{"formula": "HfNiAs", "sg": "Pnma, orthorhombic", "xc": "r2SCAN", "hafnium 5d density of states at the Fermi energy per eV per hafnium atom": 0.69, "nickel 3d density of states at the Fermi energy per eV per nickel atom": 0.43, "arsenic 4s density of states at the Fermi energy per eV per arsenic atom": 0.009, "arsenic 4p density of states at the Fermi energy per eV per arsenic atom": 0.094}
{"formula": "Ba3Ga2Ge2", "sg": "C2/m", "xc": "r2SCAN", "barium 5d density of states at the Fermi energy per eV per barium atom": 0.51, "gallium 4s density of states at the Fermi energy per eV per gallium atom": 0.069, "gallium 4p density of states at the Fermi energy per eV per gallium atom": 0.47, "germanium 4s density of states at the Fermi energy per eV per germanium atom": 0.021, "germanium 4p density of states at the Fermi energy per eV per germanium atom": 0.39}
{"formula": "C26H22N6S8", "sg": "P-1", "xc": "r²SCAN+rVV10", "carbon 2p density of states at the Fermi energy per eV per carbon atom": 0.048, "hydrogen 1s density of states at the Fermi energy per eV per hydrogen atom": 0.002, "nitrogen 2p density of states at the Fermi energy per eV per nitrogen atom": 0.024, "sulfur 3p density of states at the Fermi energy per eV per sulfur atom": 0.18}
{"formula": "Zr2Al5Si", "sg": "Pbam, orthorhombic", "xc": "r2SCAN", "zirconium 4d density of states at the Fermi energy per eV per zirconium atom": 0.84, "aluminum 3p density of states at the Fermi energy per eV per aluminum atom": 0.26, "silicon 3p density of states at the Fermi energy per eV per silicon atom": 0.25}
{"formula": "In2Sn5", "sg": "Immm, orthorhombic", "xc": "r2SCAN", "indium 5s density of states at the Fermi energy per eV per indium atom": 0.11, "indium 5p density of states at the Fermi energy per eV per indium atom": 0.32, "tin 5s density of states at the Fermi energy per eV per tin atom": 0.078, "tin 5p density of states at the Fermi energy per eV per tin atom": 0.41}
{"formula": "Y2RhZn", "sg": "P21/m", "xc": "r2SCAN", "yttrium 4d density of states at the Fermi energy per eV per yttrium atom": 0.91, "rhodium 4d density of states at the Fermi energy per eV per rhodium atom": 0.25, "zinc 3d density of states at the Fermi energy per eV per zinc atom": 0.009}
{"formula": "CuAu3Zn", "sg": "C2/c, monoclinic", "xc": "r2SCAN", "copper 3d density of states at the Fermi energy per eV per copper atom": 0.098, "gold 5d density of states at the Fermi energy per eV per gold atom": 0.069, "zinc 3d density of states at the Fermi energy per eV per zinc atom": 0.006}
{"formula": "CaEuPBr", "sg": "R3m, rhombohedral", "xc": "r²SCAN+rVV10", "calcium 3d density of states at the Fermi energy per eV per calcium atom": 0.010, "europium 5d density of states at the Fermi energy per eV per europium atom": 0.012, "europium 4f density of states at the Fermi energy per eV per europium atom": 0.76, "phosphorus 3p density of states at the Fermi energy per eV per phosphorus atom": 0.013, "bromine 4p density of states at the Fermi energy per eV per bromine atom": 0.003}
{"formula": "PdAu3Bi4", "sg": "Pmm2", "xc": "r2SCAN", "palladium 4d density of states at the Fermi energy per eV per palladium atom": 0.26, "gold 5d density of states at the Fermi energy per eV per gold atom": 0.11, "bismuth 6s density of states at the Fermi energy per eV per bismuth atom": 0.035, "bismuth 6p density of states at the Fermi energy per eV per bismuth atom": 0.63}
{"formula": "ZrNi2B2", "sg": "I4/mmm, tetragonal", "xc": "r2SCAN", "zirconium 4d density of states at the Fermi energy per eV per zirconium atom": 0.60, "nickel 3d density of states at the Fermi energy per eV per nickel atom": 0.72, "boron 2p density of states at the Fermi energy per eV per boron atom": 0.28}
{"formula": "Sc6Ag3Zn", "sg": "P21/m", "xc": "r2SCAN", "scandium 3d density of states at the Fermi energy per eV per scandium atom": 0.98, "silver 4d density of states at the Fermi energy per eV per silver atom": 0.062, "zinc 3d density of states at the Fermi energy per eV per zinc atom": 0.015}
{"formula": "MgZrCo2", "sg": "P4/mmm, tetragonal", "xc": "r2SCAN", "zirconium 4d density of states at the Fermi energy per eV per zirconium atom": 0.23, "cobalt 3d density of states at the Fermi energy per eV per cobalt atom": 0.20}
{"formula": "La2Cu4Ga3Si", "sg": "P-4m2, tetragonal", "xc": "r2SCAN", "lanthanum 5d density of states at the Fermi energy per eV per lanthanum atom": 0.88, "lanthanum 4f density of states at the Fermi energy per eV per lanthanum atom": 0.082, "copper 3d density of states at the Fermi energy per eV per copper atom": 0.13, "gallium 4s density of states at the Fermi energy per eV per gallium atom": 0.042, "gallium 4p density of states at the Fermi energy per eV per gallium atom": 0.52, "silicon 3p density of states at the Fermi energy per eV per silicon atom": 0.26}
{"formula": "Ca2Ag5", "sg": "Ibam", "xc": "r2SCAN", "calcium 3d density of states at the Fermi energy per eV per calcium atom": 0.46, "silver 4d density of states at the Fermi energy per eV per silver atom": 0.032}
{"formula": "LuNi2Ge2", "sg": "I4/mmm, tetragonal", "xc": "r2SCAN", "lutetium 5d density of states at the Fermi energy per eV per lutetium atom": 0.64, "lutetium 4f density of states at the Fermi energy per eV per lutetium atom": 0.002, "nickel 3d density of states at the Fermi energy per eV per nickel atom": 0.74, "germanium 4s density of states at the Fermi energy per eV per germanium atom": 0.037, "germanium 4p density of states at the Fermi energy per eV per germanium atom": 0.30}
{"formula": "BaPtCd2", "sg": "Cmcm, orthorhombic", "xc": "r2SCAN", "barium 5d density of states at the Fermi energy per eV per barium atom": 0.74, "platinum 5d density of states at the Fermi energy per eV per platinum atom": 0.18, "cadmium 4d density of states at the Fermi energy per eV per cadmium atom": 0.006}